| compound | symmetry | functional | calculated E_gap [eV] |
|---|---|---|---|
| F5Sb | C2/c | HSE | 6.33 |